Computed values

* DyAl3C3 (R3m): r2SCAN+rVV10 unit cell volume (hexagonal axes) 262.5 Å³, number of formula units Z 3
* Bi$_{2}$In$_{2}$Pd$_{3}$Co$_{3}$ (No. 25): PET-OMat-S (machine-learned potential) unit-cell volume 186.9 Å³, number of formula units Z 1, volume per atom 18.69 Å³
* In30SnMoO32 (P4mm): r²SCAN unit cell volume 1168 Å³, number of atoms in the cell 64
* Ni$_{2}$Sb (No. 129): r²SCAN cell volume (Z = 2) 85.80 Å³
* Ti$_{3}$BaSe$_{6}$ (No. 162): GGA-PBEsol unit cell volume 258.7 Å³, number of atoms in the cell 10
* GaLaOSe$_{2}$ (No. 29): r²SCAN unit-cell volume 440.8 Å³, number of formula units Z 4
* CdNa$_{2}$GeO$_{4}$ (No. 25): GGA-PBEsol unit cell volume 92.66 Å³, number of formula units Z 1
* VRu$_{3}$Ca$_{4}$O$_{14}$ (No. 5): r2SCAN+U unit-cell volume (Z = 2) 525.4 Å³
* cubic RuSe$_{2}$: LDA unit cell volume (12 atoms) 203.4 Å³, volume per atom 16.95 Å³
* Al$_{2}$Fe$_{8}$Si (No. 12): r²SCAN conventional cell volume (22 atoms) 263.6 Å³
* TaW5As6 (Amm2): PET-OMAD-S (machine-learned potential) volume of the unit cell (24 atoms) 379.5 Å³, volume per atom 15.81 Å³
* Ti2CuAlB5 (Cmcm): r²SCAN unit cell volume (Z = 4) 328.0 Å³
* BiIn$_{2}$Au (No. 164): r2SCAN+rVV10 volume of the conventional unit cell (20 atoms) 520.4 Å³
* TiLiOF (No. 7): r²SCAN cell volume V 154.4 Å³, number of atoms in the cell 16, volume per atom 9.650 Å³
* LaKC$_{2}$O$_{6}$ (No. 31): GGA-PBEsol cell volume V (Z = 2) 271.3 Å³, volume per atom 13.57 Å³
* PdTa$_{2}$ (No. 129): HISS+SOC unit-cell volume 101.2 Å³, number of atoms in the cell 6
* Co$_{2}$CaSiP (No. 107): GGA-PBEsol volume of the unit cell (10 atoms) 139.0 Å³, volume per atom 13.90 Å³
* AlIrMgLi (No. 216): r²SCAN cell volume V (Z = 4) 230.9 Å³
* Cd2LaNi (Cmcm): PET-OMat-S (machine-learned potential) cell volume 353.7 Å³, number of atoms in the cell 16
* BiCuOTe (No. 129): GGA-PBEsol cell volume V (Z = 2) 152.2 Å³
* Ba$_{3}$SSe$_{2}$ (No. 164): MACE-MPA-0+D3(BJ) (machine-learned potential) cell volume V (Z = 1) 209.4 Å³
* SrAuSn2 (Cmcm): GGA-PBEsol volume of the unit cell 431.2 Å³, number of atoms in the cell 16
* HfNiBi (Pmma): r2SCAN+rVV10 unit-cell volume 130.8 Å³, number of formula units Z 2, volume per atom 21.80 Å³
* MnAs$_{2}$O$_{7}$ (No. 148): r2SCAN+U volume of the unit cell (hexagonal axes, Z = 3) 407.1 Å³
* rock-salt GeSe (Fm-3m): GGA-PBEsol unit-cell volume (8 atoms) 171.4 Å³
* Hf$_{2}$SiGeO$_{8}$ (No. 65): MACE-MPA-0 (machine-learned potential) volume of the conventional unit cell 256.1 Å³, number of atoms in the cell 24, volume per atom 10.67 Å³
* SrSi (No. 62): r²SCAN cell volume (Z = 4) 220.6 Å³
* Al$_{5}$Ti (No. 38): PET-OMAD-S (machine-learned potential) volume of the conventional unit cell 191.8 Å³, number of formula units Z 2, volume per atom 15.98 Å³
* Zr2SSe2Te (Cm): rev-vdW-DF2 unit cell volume 319.6 Å³, number of formula units Z 2
* C$_{4}$H$_{3}$BrN$_{2}$ (No. 14): r2SCAN+D4 unit cell volume (40 atoms) 491.6 Å³
* K4NiPdTe4 (C2/m): GGA-PBEsol unit cell volume 621.9 Å³, number of formula units Z 2
* W$_{3}$Nb$_{5}$ (No. 123): r²SCAN unit cell volume (Z = 1) 136.8 Å³